DFT results

| compound | symmetry | theory | result |
|---|---|---|---|
| CdH2Cl2 | C2/m | r2SCAN+rVV10 | average QTAIM atomic volume of Cd 15.7 Å^3; average QTAIM atomic volume of H 9.8 Å^3; average QTAIM atomic volume of Cl 30.1 Å^3 |
| Sc2ZrCo intermetallic | Pnma, orthorhombic | r²SCAN | average QTAIM atomic volume of Sc 13.6 Å^3; average QTAIM atomic volume of Zr 25.4 Å^3; average QTAIM atomic volume of Co 28.2 Å^3 |
| C14 Zn2Ti | - | r²SCAN | average QTAIM atomic volume of Ti 12.8 Å^3; average QTAIM atomic volume of Zn 15.8 Å^3 |
| nickel cobalt palladium sulfide NiCoPdS4 | Imma, orthorhombic | r²SCAN | average QTAIM atomic volume of Ni 9.4 Å^3; average QTAIM atomic volume of Co 9.1 Å^3; average QTAIM atomic volume of Pd 18.9 Å^3; average QTAIM atomic volume of S 18.1 Å^3 |
| BaMg2NiIn | P4/mmm | r²SCAN | average QTAIM atomic volume of Ba 30.7 Å^3; average QTAIM atomic volume of Mg 12.2 Å^3; average QTAIM atomic volume of Ni 39.5 Å^3; average QTAIM atomic volume of In 33.3 Å^3 |
| Pd2AgAu3 | Fddd | r²SCAN | average QTAIM atomic volume of Pd 15.5 Å^3; average QTAIM atomic volume of Ag 14.8 Å^3; average QTAIM atomic volume of Au 17.7 Å^3 |
| magnesium nickel fluoride MgNiF6 | R-3m, rhombohedral | r2SCAN+U+rVV10 | average QTAIM atomic volume of Mg 5.1 Å^3; average QTAIM atomic volume of Ni 6.2 Å^3; average QTAIM atomic volume of F 16.0 Å^3 |
| NiBa3Sb2O9 | P63mc, hexagonal | r2SCAN+U | average QTAIM atomic volume of Ba 21.9 Å^3; average QTAIM atomic volume of Ni 8.7 Å^3; average QTAIM atomic volume of Sb 8.8 Å^3; average QTAIM atomic volume of O 13.0 Å^3 |
| Sn3Bi2Te2S4 | R-3m, rhombohedral | r2SCAN+rVV10 | average QTAIM atomic volume of Bi 25.1 Å^3; average QTAIM atomic volume of Sn 22.3 Å^3; average QTAIM atomic volume of Te 39.9 Å^3; average QTAIM atomic volume of S 26.8 Å^3 |
| Y2Ga3 | Cmcm | r²SCAN | average QTAIM atomic volume of Y 17.5 Å^3; average QTAIM atomic volume of Ga 25.2 Å^3 |
| V2Pd8Au | C2/m | r²SCAN | average QTAIM atomic volume of V 10.0 Å^3; average QTAIM atomic volume of Pd 15.8 Å^3; average QTAIM atomic volume of Au 17.6 Å^3 |
| ScZrIn3 intermetallic | P21/c, monoclinic | r²SCAN | average QTAIM atomic volume of Sc 13.5 Å^3; average QTAIM atomic volume of Zr 19.0 Å^3; average QTAIM atomic volume of In 26.9 Å^3 |